[r²SCAN] Al₃Cu₂Mg₉Si₇ in P6̄: reflectance (450 nm) = 59 %, reflectance (550 nm) = 53 %, reflectance (633 nm) = 51 %, reflectance (650 nm) = 51 %
[r²SCAN] CoSi₆₄ in P4̄3m: hydrostatic bulk modulus = 97.4 GPa
[r²SCAN] Li2SeO4 in R-3: strongest infrared line = 874 cm-1, strongest infrared line's intensity = 476 km/mol, total infrared intensity = 2951 km/mol, highest polar longitudinal frequency = 945 cm-1
[r2SCAN+SOC] keutschite (AgAsCu₂S₄) (remark: The undoped crystal's own electrons and holes change the coefficient by 10 μV/K or more up to 10¹⁹ per cm³ at 600 K and up to 10²⁰ at 900 K, and the second set's often at heavier doping and lower temperature too. Those values hang on the gap, and on giving electrons and holes the same relaxation time. r2SCAN usually makes a gap too narrow. HSE06 gives these bands a gap of 1.21 eV): undoped Seebeck coefficient with scattering by density of states (300 K) = -656 μV/K, undoped Seebeck coefficient with scattering by density of states (600 K) = -321 μV/K, undoped Seebeck coefficient with scattering by density of states (900 K) = -203 μV/K
[r²SCAN] Rh₃Ti₄ in R3̄, (145̄0) facet: work function = 4.27 eV
[r²SCAN] Na₄S₈ScTb₃ in R3̄m: formation energy = -2.10 eV/atom
[r²SCAN] CaMn₂P₂ in I4/mmm (remark: elastically unstable): density = 3.85 g/cm³
[r2SCAN+rVV10] P4₁2₁2 Ti₅Si₄(001) on a Fm3̄m Rb₂O(100) substrate: shortest distance across = 1.76 Å, interface dipole = 4.07 eV
[r2SCAN with HSE06 band edges] AsInLi₄O₆ in C2, Cr-for-Li substitution, under growth conditions most conducive to the defect, on the 2a site at (0, 0.67, 0): formation energy with Fermi level at valence band top (charge -1) = 7.07 eV, formation energy with Fermi level at valence band top (charge -2) = 11.73 eV, formation energy with Fermi level at valence band top (charge -3) = 15.60 eV
[r²SCAN] CrSi₃ in Fddd: density = 4.35 g/cm³, energy above competing phases = 100 meV/atom, cohesive energy = 4.47 eV/atom
[rigid-ion Morse (force field)] Sr2SnO4 in Cmce (remark: doubtful): lowest optical phonon at the zone centre (negative if imaginary) = -71.97 cm⁻¹
[r2SCAN+rVV10] LuMnRbS₃ in Cmcm: band centre from the valence band top (filled shells, Mn 3d) = -2.40 eV, electrons per atom (filled shells, S 3p) = 4.9, band centre from the valence band top (filled shells, S 3p) = -2.43 eV
[r2SCAN+D3(BJ)] C₁₄H₄Te₁₂ in P1̄, with the lattice vectors of C₁₄H₄Se₁₂: mean distance to the nearest neighbour = 1.562 Å, mean distance from the Te site to its 2 nearest neighbours = 2.077 Å
[r2SCAN+rVV10] amorphous Si₆₅N₂₅H₁₀ (2.243 g/cm3) (remark: a learned potential made the glass; this method failed its lab check; its conductivities tend to be low): Allen-Feldman thermal conductivity at 300 K = 0.703 W/(m K), thermal diffusivity at 300 K = 0.415 mm²/s
[HISS] AsCaHg in P1̄: volume = 25.7 Å³/atom
[r²SCAN] Al₄CoSc in Cmcm: volume = 15.9 Å³/atom
[r²SCAN] GeIrMg in Pnma: elastic constant (C11) = 208 GPa, elastic constant (C12) = 66.7 GPa, elastic constant (C13) = 105 GPa, elastic constant (C22) = 243 GPa, elastic constant (C23) = 137 GPa, elastic constant (C33) = 255 GPa
[r2SCAN+rVV10] BaI2 in P-62m: rms displacement along one axis at 298 K (Ba) = 0.144 Å, rms displacement along one axis at 298 K (I) = 0.148 Å
[r2SCAN+rVV10] MgNaSb in P4/nmm, at a temperature of 300 K: lattice thermal conductivity within one 100 nm grain (a) = 2.4 W/(m K), lattice thermal conductivity within one 100 nm grain (b) = 2.4 W/(m K), lattice thermal conductivity within one 100 nm grain (c) = 1.0 W/(m K)
[r²SCAN] zinc-blende ZnSe in F-43m, vacancy of Se next to a vacancy of Zn: binding energy (positive if they attract) (v_Se(+2) + v_Zn(-2) → v_Se–v_Zn(0)) = 2.04 eV, binding energy (positive if they attract) (v_Se(0) + v_Zn(-2) → v_Se–v_Zn(-2)) = 0.85 eV
[r²SCAN] N₃Pa₂Zr in P3̄m1: magnetic moment = 0.00 μB/atom
[r²SCAN] O₁₀PbSiTeZn₄ in Pnma: distance to the next valence band = 0.00 eV
[r²SCAN] AlHf₂W₃ in P6₃/mmc, (101̄1) facet: surface energy = 2.77 J/m2
[r2SCAN+rVV10 shifted to the HSE06 gap] BaGeS₃ in P2₁/c: refractive index at 589 nm (perpendicular to the bc plane) = 2.28, refractive index at 589 nm (along b) = 2.32, refractive index at 589 nm (along c) = 2.45
[r2SCAN+rVV10 and r2SCAN] AlPS4 in P-42c: largest clamped film e31f = 0.04 C/m², largest harvesting figure = 0 GPa
[r²SCAN] Al₄CaIr₂Ni in R3̄m: resistivity times mean free path along worst axis = 47.2 ×10⁻¹⁶ Ω m², spin polarisation of current = 24 %
[r²SCAN] KO₈PrS₂ in P1̄, at a temperature of 600 K: cubic forces at classical thermal displacements percent of harmonic = 19, four phonon percent of heat carrying phonons scattering = 28, tunnelling percent of conductivity = 55
[r²SCAN] Co₃Fe₂Ge in P3̄m1, (101̄0) facet, slab thickness = 6.9 Å: magnetic moment = 1.82 μB/atom
[PBEsol] CuMg₂Pd in P4/mmm: formation energy = -0.38 eV/atom
[r2SCAN+rVV10] AgTeTl in Pnma: nearest neighbours (Ag–Te) = 2.79 Å, nearest neighbours (Tl–Ag) = 3.35 Å
[r²SCAN] AuCu₄Dy in F4̄3m: states at Fermi level with spin-orbit coupling = 0.53 per eV per atom
[r2SCAN+SOC] CdMgP₄Si₂ in I4̄: undoped Seebeck coefficient (a, 900 K) = -491 μV/K, undoped Seebeck coefficient (c, 900 K) = -439 μV/K